Computed values

CaAsO3 [P-1]; DFT (r2SCAN); second-order elastic constant C24 4.1 GPa; second-order elastic constant C25 -1.5 GPa; second-order elastic constant C26 5.0 GPa; second-order elastic constant C34 5.8 GPa; second-order elastic constant C35 11.5 GPa; second-order elastic constant C36 -0.7 GPa
ZnAu₅Pd₆ [#71]; SCAN+rVV10 (remark: doubtful: it includes the strain energy of another functional's geometry); E_form -0.19 eV per atom